Simulation summary

When RbDyZnTe3 (Cmcm) (at 300 K) is calculated with r2SCAN+rVV10, the frequency below which heat is carried in 100 nm grains (50%) is 36 cm-1 and the frequency below which heat is carried in 100 nm grains (90%) is 88 cm-1.
When Y3MnInS7 (P63) (at 600 K) is calculated with r²SCAN, the frequency below which heat is carried in 100 nm grains (50%) is 38 cm-1 and the frequency below which heat is carried in 100 nm grains (90%) is 125 cm-1.
When YCuSe$_{2}$ (#156) (at 300 K) is calculated with r²SCAN, the frequency below which heat is carried in 100 nm grains (50%) is 45 cm-1 and the frequency below which heat is carried in 100 nm grains (90%) is 93 cm-1.
We ran r²SCAN on Hf$_{2}$N$_{2}$S (#164) (at 600 K) and found that its frequency below which heat is carried in 100 nm grains (50%) is 110 cm-1 and its frequency below which heat is carried in 100 nm grains (90%) is 298 cm-1.
We ran r2SCAN+rVV10 on CsTmCdTe$_{3}$ (#63) (at 300 K) and found that its frequency below which heat is carried in 100 nm grains (50%) is 34 cm-1 and its frequency below which heat is carried in 100 nm grains (90%) is 88 cm-1.
We ran r²SCAN on SrLa2ZrO6 (R3) (at 600 K) and found that its frequency below which heat is carried in 100 nm grains (50%) is 55 cm-1 and its frequency below which heat is carried in 100 nm grains (90%) is 153 cm-1.
We ran r2SCAN+rVV10 on CaY$_{2}$Se$_{4}$ (#74) (at 600 K) and found that its frequency below which heat is carried in 100 nm grains (50%) is 58 cm-1 and its frequency below which heat is carried in 100 nm grains (90%) is 144 cm-1.
When NiMnIn2O6 (P21/c) (at 300 K) is calculated with r2SCAN+U, the frequency below which heat is carried in 100 nm grains (50%) is 72 cm-1 and the frequency below which heat is carried in 100 nm grains (90%) is 307 cm-1.
We ran r²SCAN on Ge$_{2}$O$_{3}$F$_{2}$ (#2) (at 300 K) and found that its frequency below which heat is carried in 100 nm grains (50%) is 109 cm-1 and its frequency below which heat is carried in 100 nm grains (90%) is 280 cm-1.
When Cu$_{2}$BeSiSe$_{4}$ (#121) (at 600 K) is calculated with r²SCAN, the frequency below which heat is carried in 100 nm grains (50%) is 55 cm-1 and the frequency below which heat is carried in 100 nm grains (90%) is 117 cm-1.
We ran r²SCAN on ZrGeO$_{4}$ (#141) (at 600 K) and found that its frequency below which heat is carried in 100 nm grains (50%) is 115 cm-1 and its frequency below which heat is carried in 100 nm grains (90%) is 316 cm-1.
When LiGeBO$_{4}$ (#82) (at 300 K) is calculated with r²SCAN, the frequency below which heat is carried in 100 nm grains (50%) is 115 cm-1 and the frequency below which heat is carried in 100 nm grains (90%) is 246 cm-1.
We ran r2SCAN+rVV10 on CsTbCdSe$_{3}$ (#63) (at 600 K) and found that its frequency below which heat is carried in 100 nm grains (50%) is 41 cm-1 and its frequency below which heat is carried in 100 nm grains (90%) is 125 cm-1.
We ran r2SCAN+rVV10 on Ba3LaScS6 (R-3c) (at 600 K) and found that its frequency below which heat is carried in 100 nm grains (50%) is 45 cm-1 and its frequency below which heat is carried in 100 nm grains (90%) is 154 cm-1.
When CaZn2(PO4)2 (P-1) (at 600 K) is calculated with r²SCAN, the frequency below which heat is carried in 100 nm grains (50%) is 49 cm-1 and the frequency below which heat is carried in 100 nm grains (90%) is 190 cm-1.
We ran r²SCAN on KNaGeO$_{3}$ (#33) (at 300 K) and found that its frequency below which heat is carried in 100 nm grains (50%) is 57 cm-1 and its frequency below which heat is carried in 100 nm grains (90%) is 358 cm-1.
We ran r2SCAN+U on BaSrMn2O6 (P63/mmc) (at 300 K) and found that its frequency below which heat is carried in 100 nm grains (50%) is 125 cm-1 and its frequency below which heat is carried in 100 nm grains (90%) is 368 cm-1.
We ran r2SCAN+rVV10 on VP$_{2}$S$_{6}$ (#1) (at 600 K) and found that its frequency below which heat is carried in 100 nm grains (50%) is 63 cm-1 and its frequency below which heat is carried in 100 nm grains (90%) is 122 cm-1.
We ran r2SCAN+U on CrSnRuO$_{6}$ (#102) (at 600 K) and found that its frequency below which heat is carried in 100 nm grains (50%) is 104 cm-1 and its frequency below which heat is carried in 100 nm grains (90%) is 255 cm-1.
We ran r²SCAN on Ba3Er2Cu2PtO10 (C2/m) (at 300 K) and found that its frequency below which heat is carried in 100 nm grains (50%) is 60 cm-1 and its frequency below which heat is carried in 100 nm grains (90%) is 251 cm-1.
When MnF4 (P21/c) (at 300 K) is calculated with r2SCAN+U+rVV10, the frequency below which heat is carried in 100 nm grains (50%) is 55 cm-1 and the frequency below which heat is carried in 100 nm grains (90%) is 295 cm-1.
We ran r2SCAN+rVV10 on Ca$_{2}$In$_{2}$S$_{5}$ (#164) (at 300 K) and found that its frequency below which heat is carried in 100 nm grains (50%) is 74 cm-1 and its frequency below which heat is carried in 100 nm grains (90%) is 132 cm-1.
We ran r2SCAN+U on LiMn(SO$_{4}$)(OH) (#14) (at 300 K) and found that its frequency below which heat is carried in 100 nm grains (50%) is 61 cm-1 and its frequency below which heat is carried in 100 nm grains (90%) is 152 cm-1.
We ran r²SCAN on Lu$_{2}$O$_{2}$S (#164) (at 600 K) and found that its frequency below which heat is carried in 100 nm grains (50%) is 84 cm-1 and its frequency below which heat is carried in 100 nm grains (90%) is 187 cm-1.
We ran r²SCAN on LiBiPd$_{2}$O$_{4}$ (#129) (at 300 K) and found that its frequency below which heat is carried in 100 nm grains (50%) is 69 cm-1 and its frequency below which heat is carried in 100 nm grains (90%) is 204 cm-1.
We ran r2SCAN+U on double perovskite NiMnSc$_{2}$O$_{6}$ (at 600 K) and found that its frequency below which heat is carried in 100 nm grains (50%) is 99 cm-1 and its frequency below which heat is carried in 100 nm grains (90%) is 369 cm-1.
When Mo2TeSeS2 (#156) (temp. 600 K) is calculated with r2SCAN+rVV10, the frequency below which heat is carried in 100 nm grains (50%) is 100 cm-1 and the frequency below which heat is carried in 100 nm grains (90%) is 162 cm-1.
We ran r²SCAN on CaB2C2 (I4/mcm) (at 600 K) and found that its frequency below which heat is carried in 100 nm grains (50%) is 339 cm-1 and its frequency below which heat is carried in 100 nm grains (90%) is 756 cm-1.
We ran r2SCAN+U+rVV10 on CsTi$_{2}$Cl$_{7}$ (#11) (at 300 K) and found that its frequency below which heat is carried in 100 nm grains (50%) is 38 cm-1 and its frequency below which heat is carried in 100 nm grains (90%) is 296 cm-1.
We ran r²SCAN on CaAlAsO (#186) (at 300 K) and found that its frequency below which heat is carried in 100 nm grains (50%) is 99 cm-1 and its frequency below which heat is carried in 100 nm grains (90%) is 186 cm-1.
When RbNdTe2 (R-3m) (temp. 300 K) is calculated with r2SCAN+rVV10, the frequency below which heat is carried in 100 nm grains (50%) is 52 cm-1 and the frequency below which heat is carried in 100 nm grains (90%) is 98 cm-1.
We ran r²SCAN on CaPdTeO6 (P-31c) (at 300 K) and found that its frequency below which heat is carried in 100 nm grains (50%) is 105 cm-1 and its frequency below which heat is carried in 100 nm grains (90%) is 221 cm-1.